Calculated properties

r²SCAN gives the hafnium molybdenum nitride HfMoN (P4/nmm, no. 129) a volume of the unit cell (6 atoms) of 78.85 Å³.

PBEsol predicts that CsNaMnH6 (F-43m) has a cell volume V (Z = 4) of 567.8 Å³.

r2SCAN+U+rVV10 predicts that the strontium copper oxide Sr2Cu2O5 (Pna2_1, no. 33) has a unit cell volume (Z = 4) of 517.7 Å³ and a volume per atom of 14.38 Å³.

r²SCAN gives intermetallic NbV2Cr (C2/m, no. 12) a unit-cell volume of 112.2 Å³, a number of formula units Z of 2 and a volume per atom of 14.02 Å³.

r2SCAN+rVV10 gives barium dichloride (I4_1/amd, no. 141) a unit cell volume (12 atoms) of 532.6 Å³ and a volume per atom of 44.38 Å³.

PET-MAD-S 1.6 (machine-learned potential) gives Cu2InScSe3S (P1, no. 1) a cell volume (Z = 1) of 187.5 Å³ and a volume per atom of 23.43 Å³.

r2SCAN+U gives Na2Ni2TeO6 (Pnma, no. 62) a conventional cell volume of 518.8 Å³, a number of atoms in the cell of 44 and a volume per atom of 11.79 Å³.

r2SCAN+U gives the strontium vanadium oxide Sr3VO5 (P4/mmm, no. 123) a unit cell volume (Z = 1) of 127.4 Å³.